| formula | symmetry | theory | result |
|---|---|---|---|
| NpH2F4 | P2/m | r2SCAN+rVV10 | abs(m_spin) on Np (SOC) 2.47 μB; net spin moment with SOC 2.87 μB per formula unit |
| Cm3P2S | Immm, orthorhombic | r²SCAN | magnitude of the Cm spin magnetic moment with spin-orbit coupling 6.56 μB |
| CoSb2O3Br2 | P-1 | r2SCAN+U+rVV10 | abs(m_spin) on Co (SOC) 2.55 μB |
| La2InSn | Amm2 | r²SCAN | abs(m_spin) on La (SOC) 0.18 μB; net spin moment with SOC 0.98 μB per formula unit |
| PuBa2LiO6 | Fm-3m, cubic | r²SCAN | abs(m_spin) on Pu (SOC) 1.07 μB |
| PuIn2TlI6 | R3, rhombohedral | r2SCAN+U | abs(m_spin) on Pu (SOC) 4.76 μB; net spin moment with SOC 4.86 μB per formula unit |
| Cr2NiIr8 | C2/m | r²SCAN | abs(m_spin) on Cr (SOC) 2.28 μB |
| PuK2Br6 | C2/m, monoclinic | r2SCAN+U | abs(m_spin) on Pu (SOC) 3.83 μB |
| Li2CuNpSe4 | P2/m | r²SCAN | abs(m_spin) on Cu (SOC) 0.31 μB; abs(m_spin) on Np (SOC) 2.82 μB; net spin moment with SOC 1.95 μB per formula unit |
| Au2Pd5Cr | I4/mmm, tetragonal | r²SCAN | abs(m_spin) on Cr (SOC) 3.63 μB; net spin moment with SOC 4.22 μB per formula unit |
| Pt3Pd4Fe | Pmmn, orthorhombic | r²SCAN | abs(m_spin) on Fe (SOC) 3.51 μB; abs(m_spin) on Pd (SOC) 0.28 μB; abs(m_spin) on Pt (SOC) 0.32 μB; net spin moment with SOC 5.40 μB per formula unit |
| URb2Cl6 | P21/c, monoclinic | r2SCAN+U | abs(m_spin) on U (SOC) 1.77 μB; net spin moment with SOC 1.90 μB per formula unit |